First-principles data

DFT (r2SCAN) gives La2Ag3ZnAl4 (space group P-4m2) a Zn NQCC (absolute value) of 10.2 MHz and a highest Zn NQR frequency of 3.07 MHz.
DFT (r2SCAN) gives CuNO3 (space group R-3c) a min. optical phonon freq. at Γ (imag. as negative) of 108.2 cm⁻¹, a Tr(κ_L)/3 at room temperature of 1.492 W m-1 K-1, a κ_lat ⊥ c at room temperature of 1.519 W m-1 K-1, a c-axis κ_lat at room temperature of 1.437 W m-1 K-1 and a direction-averaged lattice contribution to the thermal conductivity at room temperature with every element isotopically pure of 1.499 W m-1 K-1.
G₀W₀@r²SCAN gives BiScSe (space group P4/nmm) an inelastic lifetime τ of 2 eV electrons in the G0W0 approximation of 2.2 fs, a G0W0 electron inelastic mean free path at 2 eV of 0.6 nm, a G0W0 electron inelastic mean free path at 5 eV of 0.7 nm, a G0W0 hole lifetime at 2 eV of 8.8 fs and a hole λ_inel (2 eV, G₀W₀) of 4.9 nm.
r²SCAN+rVV10 gives amorphous bismuth tungsten oxide (Bi0.67W0.33O1.995) (remark: a learned potential made the glass; the cells have voids; this method failed its lab check; its conductivities tend to be low) a thermal diffusivity a (T = 300 K) of 0.220 mm²/s.
DFT (r2SCAN) gives HfMnZn11 (space group C2/m) a Hf-site V_zz of -11.5 ×10²¹ V/m², a Hf quadrupolar asymmetry parameter η_Q of 0.14, a Hf NQCC (absolute value) of 939 MHz, a highest Hf NQR frequency of 201 MHz, a Mn-site V_zz of 2.52 ×10²¹ V/m² and a Mn quadrupolar asymmetry parameter η_Q of 0.80.
DFT (r2SCAN) gives BaIn2As2O7 (space group R32) (remark: has imaginary modes; without LO-TO splitting) a highest phonon wavenumber at q = 0 (without LO–TO splitting) of 867 cm⁻¹.
RPBE predicts that K2NiF4-type Sr2RuO4 has a ΔE_f of -1.91 eV per atom.
r²SCAN+U shifted to the HSE06 gap gives Ca2HoUO6 (space group R3) an ordinary-ray index of refraction at a wavelength of 589 nm of 1.97 and a refractive index n_c at 589 nm of 1.95.
DFT (r2SCAN) gives YPd2B2C (space group I4/mmm) a charge-current spin polarization P_j (majority spin positive) of 0.00 %, a minimum plasma energy ħω_p over all directions of 4.89 eV, a largest principal plasma frequency of 5.11 eV, a ρλ product of 11.1 10⁻¹⁶ Ω m², a ρλ figure of merit along the optimum axis of 10.8 10⁻¹⁶ Ω m² and a ρ_0λ along the worst transport axis of 11.2 10⁻¹⁶ Ω m².
DFT (r2SCAN) predicts that a self-localized electron in Ba2TiO4 (space group P2_1/c) has an energy gain upon self-trapping of 0.67 eV, an energy level below the conduction band minimum of 2.01 eV, a strain energy of the distorted lattice of 1.34 eV and a hopping activation energy E_a of 0.44 eV.
r²SCAN+rVV10 gives Sr5OSe4 (space group I4) a shear modulus of 31.1 GPa, an E-modulus of 76.5 GPa, a lateral contraction ratio ν of 0.23, a mass per unit volume of 4.58 g/cm³, a K of 47.0 GPa and an A_U of 0.39.
PET-OMat-S (machine-learned potential) gives Sc3Co2Zn (space group P4/mmm) (remark: not the ground state) an elastic stiffness c44 of 53.42 GPa, a VRH Poisson's ratio of 0.292, a polycrystalline longitudinal elastic wave velocity v_l of 5.440 km s⁻¹, a polycrystalline transverse sound velocity of 2.946 km s⁻¹ and a Debye characteristic temperature from elastic data of 385.1 K.
DFT (r2SCAN) gives LaAuSi (space group P6_3/mmc) a ΔE_f of -0.94 eV per atom.
DFT (r2SCAN) gives HfIr (space group P2_1/m) a (ρλ)_max (worst transport axis) of 20.6 ×10⁻¹⁶ Ω m².
DFT (r2SCAN) predicts that Ca3Pd9B2As (space group P-3m1) has an As NQCC (absolute value) of 32.2 MHz and a highest As NQR frequency of 16.1 MHz.
DFT-PBEsol predicts that V2Pd5Au (space group I4/mmm) (remark: not the ground state) has a magnetic moment per atom of 0.42 Bohr magnetons per atom.